## Li2Ni2Ga2Al (R-3m)
r²SCAN results
cell volume (hexagonal axes): 263.3 Å³
number of formula units Z: 3
volume per atom: 12.54 Å³